YAu5 (P4/mmm) / optB88-vdW / conventional cell volume: 118.7 Å³ / number of formula units Z: 1
Mg2RuSn (P6_3/mmc) / r²SCAN / unit cell volume: 154.5 Å³ / number of formula units Z: 2
Li2EuGeS4 (I-42m) / r²SCAN / volume of the conventional unit cell (16 atoms): 328.8 Å³ / volume per atom: 20.55 Å³
Mn2FeGe3 (Cmmm) / r²SCAN / unit cell volume (Z = 2): 178.3 Å³ / volume per atom: 14.86 Å³
Ta2Mo (P4/nmm) / LDA / unit cell volume: 98.20 Å³ / number of atoms in the cell: 6
TiSi (Cmcm) / PET-MAD-S 1.6 (machine-learned potential) / volume of the unit cell: 118.5 Å³ / number of atoms in the cell: 8
MgZn4Te5 (R-3m) / PBEsol / cell volume (hexagonal axes): 698.8 Å³ / number of atoms in the cell: 30 / volume per atom: 23.29 Å³
RbCdCl3 (Pm-3m) / LDA / volume of the unit cell: 131.9 Å³ / number of formula units Z: 1
AlZr8Ge7O32 (I-4) / HSE06 / volume of the unit cell: 997.4 Å³ / number of formula units Z: 2 / volume per atom: 10.39 Å³
HfTe2 (P-3m1) / optB88-vdW / unit cell volume: 94.77 Å³ / number of atoms in the cell: 3
BaSr4O5 (C2/m) / rigid-ion Morse (force field) / cell volume: 354.7 Å³ / number of formula units Z: 2
MnNb2N3 (Pca21) / r²SCAN / cell volume V: 265.4 Å³ / number of formula units Z: 4
Tl4Ta2S11 (P-1) / revPBE (remark: it relaxed far from the starting structure) / volume of the conventional unit cell: 1159 Å³ / number of formula units Z: 2
Nb4W2Mo3 (P-3m1) / r²SCAN / unit cell volume (Z = 1): 149.7 Å³ / volume per atom: 16.64 Å³
Bi4O5S (P4/mmm) / r2SCAN+rVV10 / cell volume (Z = 1): 197.9 Å³
NiSi2 (Fm-3m) / PBEsol / unit cell volume (Z = 4): 156.4 Å³ / volume per atom: 13.04 Å³
K5AgO2S (P4/mmm) / r2SCAN+rVV10 / unit cell volume: 243.3 Å³ / number of atoms in the cell: 9 / volume per atom: 27.03 Å³
Ta3Ga4 (Immm) / PBEsol / unit cell volume: 222.4 Å³ / number of formula units Z: 2
PtNiCuRu (Pmmm) / HSE06 / unit cell volume: 50.97 Å³ / number of atoms in the cell: 4
TlNiGaF6 (P312) / r²SCAN / volume of the conventional unit cell (Z = 1): 142.9 Å³
ScHf2N (P2/m) / r²SCAN / unit cell volume (80 atoms): 1355 Å³
AuHgPbAs2 (Cm) / PBEsol / cell volume V (20 atoms): 472.5 Å³ / volume per atom: 23.63 Å³
La2MgNiO6 (R-3) / r2SCAN+U / volume of the unit cell (hexagonal axes, 30 atoms): 342.3 Å³
Be (P63/mmc) / r2SCANh / unit-cell volume (2 atoms): 15.80 Å³
Zr9Ga2C6 (P-31m) / r²SCAN / unit-cell volume: 273.7 Å³ / number of formula units Z: 1 / volume per atom: 16.10 Å³
V4O5F7 (P1) / r2SCAN+U / unit cell volume: 196.6 Å³ / number of formula units Z: 1 / volume per atom: 12.29 Å³
antiferrodistortive SrTiO3 / rigid-ion Morse (force field) (remark: doubtful) / unit-cell volume: 241.4 Å³ / number of formula units Z: 4
K2MoO2S2 (C2/c) / r²SCAN / unit cell volume: 656.3 Å³ / number of atoms in the cell: 28
MgZnHf4O10 (Amm2) / r²SCAN / cell volume: 421.4 Å³ / number of atoms in the cell: 32
MnFe2Pd2Ni7 (Pmm2) / MACE-MPA-0 (machine-learned potential) / unit-cell volume (Z = 1): 145.5 Å³
Mg3Zr2O7 (Cmcm) / r²SCAN / unit cell volume: 572.6 Å³ / number of formula units Z: 4
BiTaO4 (Pbcn) / r2SCAN+rVV10 / conventional cell volume (Z = 4): 337.7 Å³